Compound & Space group & Method & Convex hull distance ΔE$_{hull}$ [meV per atom] & Mass density [g cm⁻³] \\
\hline
CeUCl$_6$ & P-6 & r2SCAN+U & 0.0 & 4.64 \\